HfIrAl in Cmcm
functional: r²SCAN
B0: 188 GPa

Sc5Rh6Al in Immm
functional: r²SCAN
B0: 159 GPa

SrTaO2N in Pmc21
functional: r²SCAN
B0: 166 GPa

Mn3FeIr2 in P1
functional: r²SCAN
B0: 161 GPa